compound & symmetry & system & functional & remark & result \\
\hline
NZr & P-62m & - & HSE06 & - & lowest optical phonon frequency at Γ (imaginary shown as negative) 135.1 cm-1 \\
CuTeTl & P-6m2 & - & r2SCAN+rVV10 & - & NN Cu–Te separation 2.52 Å; NN Tl–Cu separation 3.53 Å \\
AlMnO$_{5}$Si & Pnnm & - & r2SCAN+U, with HSE06's ε∞ & - & maximum zone-center phonon frequency with LO-TO splitting 1060 cm-1 \\
glassy Al$_{0.6}$Hf$_{0.28}$Si$_{0.12}$O$_{1.035}$N$_{0.443}$ & - & - & r2SCAN+rVV10 & a learned potential made the glass & density d 5.28 g/cc \\
Ba2ZnWO6 & Fm-3m & +3.6% biaxial strain in the (110) plane, other dimensions held & PBEsol & - & theoretical E$_{gap}$ 2.94 eV \\
Na2SrHgF8 & P2/m & - & r2SCAN shifted to the HSE06 gap & - & long-wavelength refractive index 2.10; clamped-ion dielectric permittivity ε(∞) 4.40; refractive index n (λ = 589 nm) 1.77; long-wavelength birefringence 0.469; birefringence Δn at 589 nm 0.777; direct optical absorption onset E$_{onset}$ at 1 μm⁻¹ 1.08 eV \\
F$_{5}$GaMg & C222$_{1}$ & S atom occupying a F lattice site (S$_{F}$), on the 4a site, fractional coordinates 0.66, 0, 0 & r2SCAN with HSE06 band edges & further charges may be stable & zero-phonon line energy E$_{ZPL}$ for capture of a hole by the defect with charge -1 5.30 eV; relaxation energy for hole capture in charge state -1 1.57 eV; average phonon energy for hole capture in charge state -1 51 meV; Huang–Rhys factor S (lower bound, hole capture, q = -1) 30.5; classical barrier ΔE$_{b}$ for non-radiative hole capture in the -1 charge state 2.21 eV; vertical emission energy for radiative hole capture by the -1 state 3.73 eV \\
InAlP$_{2}$(110) contacted by YGe & - & - & r2SCAN & - & interface energy -0.49 J/m2 \\
As$_{2}$Rh & P2$_{1}$/c & temperature: 300, grain: 20, mass of: As, mass: 28.1 & Boltzmann equation in the hybrid HSE06, with As's mass set to 28.1 & - & proportion of lattice thermal conductivity due to interband phonon tunnelling at 300 K (Boltzmann transport, HSE06, modified mass for one element) 0.23 %; 4ph share of the total scattering rate of heat-carrying phonons at 300 K (HSE06 phonon BTE, mass substitution on one element) 1.7 %; MFP above which phonons carry half of the heat at 300 K (HSE06 Boltzmann transport, mass of one element altered) 222.3 nm; a-axis lattice thermal conductivity at 300 K (BTE, HSE06, atomic mass of one element modified) 40.54 W m-1 K-1; BTE-calculated LTC along the b axis at 300 K using the HSE06 hybrid functional with one element assigned a different mass 49.13 W m-1 K-1; c-axis κ$_{L}$ at 300 K (HSE06, phonon BTE, one element's mass modified) 44.76 W m-1 K-1 \\
Si$_{2}$V & Fddd & - & r2SCAN & - & mean on-site interatomic force constant (IFC) for V 267 N/m; mean on-site interatomic force constant (IFC) for Si 184 N/m \\
TiVZn$_{4}$ & P4/mmm & - & r2SCAN & - & titanium 3d density of states at the Fermi energy per eV per titanium atom 0.64; vanadium 3d density of states at the Fermi energy per eV per vanadium atom 0.69; zinc 3d density of states at the Fermi energy per eV per zinc atom 0.008 \\
BaCuInSn2 & Imm2 & 119Sn Mössbauer spectrum & r2SCAN & - & site-averaged isomer shift δ$_{IS}$ (CaSnO$_{3}$ or SnO$_{2}$ reference) 2.19 mm/s \\
CuO$_{6}$Y$_{3}$ & P-1 & temperature: 300 & Boltzmann equation in PET-OMat, on a structure that the potential relaxed and DFT didn't & - & isotropic average of the lattice thermal conductivity κ$_{l}$ at 300 K from MLP-based BTE calculations 5.73 W m-1 K-1; highest principal lattice thermal conductivity at 300 K from the Peierls–Boltzmann equation with a machine-learned force field 6.31 W m-1 K-1; Boltzmann-transport lattice thermal conductivity κ$_{l}$ along the poorest-conducting direction at 300 K from a machine-learned force field 5.21 W m-1 K-1; max-to-min anisotropy ratio of the phonon thermal conductivity at 300 K from BTE calculations with a machine-learned force field 1.21; MLIP-BTE average κ$_{lat}$ at 300 K with no isotope scattering 5.73 W m-1 K-1; phonon ⟨Γ/ω⟩ at 300 K (MLIP, BTE) 3.54 % \\
RbGaH2 & Pnma & at 300 K & r2SCAN & - & median speed of heat-carrying phonons 1.7 km/s; median lifetime of heat-carrying phonons 6.7 ps \\
Ta2Nb3Mo2 & R-3m & - & r2SCAN & - & ħω_p,a 6.6 eV; plasma frequency ω$_{p}$ along c 6.3 eV \\
Na3PO4 & Pmn21 & - & PBEsol, for one domain at 0 K & - & magnitude of the longitudinal piezoelectric coefficient d$_{33}$ along c 11.6 pC/N \\
HfIr$_{6}$Mo & P4/mmm & - & r2SCAN & - & C$_{11}$ 624 GPa; C$_{12}$ 131 GPa; C$_{13}$ 224 GPa; C$_{33}$ 557 GPa; C$_{44}$ 262 GPa; C$_{66}$ 163 GPa \\
tetragonal ClLaO & P4/nmm & positive charge carriers (holes) & HSE06 + spin-orbit coupling & - & Seebeck coefficient (1e+18 cm⁻³ doping, 900 K) 851 μV K⁻¹; Seebeck coefficient (1e+19 cm⁻³ doping, 900 K) 652 μV K⁻¹; Seebeck coefficient (1e+20 cm⁻³ doping, 900 K) 454 μV K⁻¹; Seebeck coefficient (1e+21 cm⁻³ doping, 900 K) 260 μV K⁻¹ \\
Ca$_{2}$Al$_{2}$O$_{5}$(110) covered by KLaO$_{2}$(10-14) & - & - & r2SCAN+rVV10 & - & work of separation 1.28 J/m2; d$_{min}$ (film–substrate) 1.76 Å; potential step due to the interface dipole -0.160 eV \\
InPtTm & P-62m & - & r2SCAN & - & critical temperature T$_{c}$ (Coulomb pseudopotential μ* = 0.10, 4f moments excluded) 1.5 K; critical temperature T$_{c}$ (Coulomb pseudopotential μ* = 0.16, 4f moments excluded) 0.48 K \\
AlIr$_{3}$Sc$_{2}$ & P6$_{3}$/mmc & - & r2SCAN & - & NN Ir–Al separation 2.50 Å; NN Sc–Ir separation 2.83 Å \\
Fe$_{8}$MnNiPd$_{2}$ & Pmm2 & - & r2SCAN & - & electronic DOS in a window of about ±0.4 eV centered on the Fermi energy 0.743 states/eV per atom; spin polarization near the Fermi level -61.03 %; largest single-site spin moment (m$_{max}$) 3.321 Bohr magnetons \\
Ir$_{2}$O$_{7}$V & P2$_{1}$/c & - & r2SCAN+rVV10 & - & decomposition energy ΔE$_{d}$ (compound minus competing phases) 23 meV per atom; E$_{coh}$ 5.46 eV atom⁻¹; N(E$_{F}$) 0.33 per eV per atom \\
Fe$_{5}$IrPt$_{2}$ & I4/mmm & - & r2SCAN & - & average QTAIM atomic volume of Fe 10.5 Å3; average QTAIM atomic volume of Ir 18.0 Å3; average QTAIM atomic volume of Pt 18.6 Å3 \\
CuNiSi$_{2}$Y & I-4m2 & - & r2SCAN & - & NN Cu–Si separation 2.33 Å; NN Ni–Si separation 2.33 Å; NN Y–Si separation 3.04 Å \\
Na3TlO2 & Pnma & holes & HSE06 + spin-orbit coupling & - & Seebeck coefficient (1e+18 cm⁻³ doping, 600 K) 758 μV K⁻¹; Seebeck coefficient (1e+19 cm⁻³ doping, 600 K) 559 μV K⁻¹; Seebeck coefficient (1e+20 cm⁻³ doping, 600 K) 361 μV K⁻¹; Seebeck coefficient (1e+21 cm⁻³ doping, 600 K) 164 μV K⁻¹ \\
C30H28N4 & P-1 & - & r2SCAN+rVV10 & - & energy above the hull (EAH) 174 meV per atom; E$_{coh}$ 5.10 eV atom⁻¹; ρ$_{calc}$ 1.31 g/cc \\
Fe2Pt3Cu2 & Cmmm & - & r2SCAN & - & μ_Fe 3.28 Bohr magnetons; μ_Cu 0.05 Bohr magnetons \\
Nd$_{5}$O$_{12}$Tc$_{2}$ & C2/m & - & r2SCAN & - & heat of formation -3.04 eV atom⁻¹ \\
Y5Ga2As & I4/mcm & - & r2SCAN & - & ρλ figure of merit along the worst transport axis 34.9 ×10⁻¹⁶ Ω m²; transport spin polarization -3 % \\
Ag$_{2}$SSe$_{3}$SiZn & Cm & under biaxial strain of +2.4% in the (001) plane & PET-OMAD-S (machine-learned potential) & - & total energy per atom referenced to zero strain 6.557 meV per atom; average in-plane normal stress (+ tensile, − compressive) 1.972 GPa \\
BaIr$_{2}$Si$_{2}$ & I4/mmm & - & r2SCAN & - & theoretical band gap in the presence of spin-orbit coupling 0.00 eV \\